Crystal; Space group; Functional; Result
Ca2Mg5Si8O22(OH)2; C2/m; HSEsol; "unit cell volume (Z = 2) 893.0 Å³; volume per atom 10.89 Å³"
SrMnGe; P4/nmm; SevenNet-0 (machine-learned potential); unit cell volume (Z = 2) 161.2 Å³
Ga2GeTe; I-42d; PBEsol; "unit cell volume 420.2 Å³; number of formula units Z 4"
Ag2PdO2; Immm; r2SCAN+rVV10; "unit cell volume 133.5 Å³; number of formula units Z 2"